Computed values

When Ta2Co (space group I4/mcm, tetragonal) is calculated with EAM (force field), the volume of the unit cell (Z = 4) is 188.8 Å³ and the volume per atom is 15.74 Å³.
We ran r2SCAN meta-GGA on NaRh3O6 (space group Pmm2, orthorhombic) and found that its volume of the conventional unit cell (40 atoms) is 526.0 Å³.
We ran r2SCAN meta-GGA on BaPdSn3 (space group I4mm, tetragonal) and found that its unit cell volume (Z = 2) is 273.0 Å³ and its volume per atom is 27.30 Å³.
When thallous tungstate (space group P-3m1, trigonal) is calculated with r²SCAN+rVV10, the unit cell volume is 268.9 Å³, the number of atoms in the cell is 14 and the volume per atom is 19.21 Å³.